crystal & symmetry & functional & remark & total magnetic moment per formula unit [μB] \\
\hline
GaAl2CrO6 & Cm & r2SCAN+U & - & 0.00 \\
NaBiSI2 & #63 & r²SCAN & - & 0.00 \\
SnAsTe3 & #160 & r2SCAN+rVV10 & - & 0.00 \\
EuCdGeS4 & #40 & vdW-DF3-opt2 & in its own antiferromagnetic order & 0.00 \\
K2NaAlP2 & #72 & r2SCAN+rVV10 & - & 0.00 \\
EuO & Fm-3m & PBEsol & - & 6.91 \\
SiBCP & #160 & r2SCAN+rVV10 & - & 0.00 \\
CaThF6 & #174 & r²SCAN & - & 0.00 \\
TiCrBi & #189 & PBE & doubtful; another spin order may be lower & 2.4 \\
C36 TaCo2 & - & r²SCAN & the magnetic order is undecided & 3.22 \\
CaLa7Mn8O24 & Pm & r2SCAN+U & - & 31.00 \\
CrMoMn2Rh12 & #139 & PBEsol & another spin order may be lower & 6.79 \\